r2SCAN+rVV10 run on GaSiAsO5 (P1) finished: magnetic moment per atom = 0.00 Bohr magnetons per atom
r2SCAN run on LaMg4Ag2 (Cmmm) finished: color coordinate L* = 85, CIE a* = 6, b* value = 4, C* = 7
r2SCAN+U run on CaMn(CO3)2 (R-3), (01-12) surface, ending in half a plane of O over half a plane of C2O2, half a plane of O and CaMn, from the bulk band edges finished: CBM depth below vacuum = 2.16 eV
r2SCAN run on MnPd2 (Pnma) finished: volume = 14.8 A^3/atom
SevenNet-0 (machine-learned potential) run on Li4ZnN2 (R-3m) finished: elastic tensor component C44 = 32.26 GPa, ν_H = 0.258, polycrystalline longitudinal sound velocity = 6.639 km/s, polycrystalline shear wave velocity = 3.791 km/s, Debye temperature derived from elastic moduli = 572.1 K
HSE06 run on lanthanum(III) sulfide (La2S3) (R-3), constrained to the Lu2S3 lattice finished: computed minimum vertical band gap = 3.117 eV; vs expt.: unstrained La2S3 (γ, Th3P4-defect structure, I-43d): optical gap = 2.9 eV
r2SCAN with spin–orbit coupling run on ordered CuGaTe0.5S1.5 (C2), negative charge carriers (e⁻) finished: Seebeck coefficient S at T = 600 K and doping concentration 1e+18 cm⁻³ = -352 μV/K, Seebeck coefficient S at T = 600 K and doping concentration 1e+19 cm⁻³ = -170 μV/K, Seebeck coefficient S at T = 600 K and doping concentration 1e+20 cm⁻³ = -61 μV/K
r2SCAN run on Pt2Cu5 (C2/c) finished: Fermi-level density of states g(E_F) in the presence of SOC = 0.34 per eV per atom, atomisation energy per atom including spin-orbit effects = 4.36 eV/atom
r2SCAN run on K2HgNp3O12 (C2/m) finished: principal EFG component V_zz at the K site = -2.26 ×10²¹ V/m², asymmetry parameter η of the K EFG tensor = 0.07, K quadrupolar coupling magnitude = 3.29 MHz, K NQR frequency ν_NQR (highest line) = 1.65 MHz
r2SCAN run on LaCe2CuN4 (Cmcm) finished: energy separation between the two highest valence bands = 0.00 eV
r2SCAN run on Pb3GeTeSSe2 (C2/m) finished: m_e* = 0.17 m_e
r2SCAN run on Nb2WRuO8 (Cmmm) finished: DOS near E_F (about ±0.4 eV) = 0.292 states/eV per atom
HSE06 run on TiNbMoAl (P4mm), shear strain of +5.4% between the [001] and [110] directions finished: lowest Γ-point phonon frequency excluding acoustic modes (imaginary reported as negative) = 153.2 cm^-1
r2SCAN run on TiTa2Mo6 (P-31m) finished: Fermi-level density of states g(E_F) in the presence of SOC = 0.64 per eV per atom
r2SCAN+rVV10 shifted to the HSE06 gap run on K3Pr2ErTe6 (C2/m) finished: RI (long-wavelength limit) = 2.50, optical dielectric constant = 6.27, n at 589 nm = 2.84, birefringence Δn at long wavelengths = 0.185, birefringence (λ = 589 nm) = 0.347, photon energy at which the direct absorption coefficient reaches 1 μm⁻¹ = 2.69 eV
r2SCAN and HSE06 run on Gd2W3O12 (Pbcn) finished: frequency of the strongest IR mode = 826 cm^-1, intensity of the strongest IR band = 4044 km/mol, total infrared intensity = 14622 km/mol, highest LO frequency of the IR-active modes = 1002 cm^-1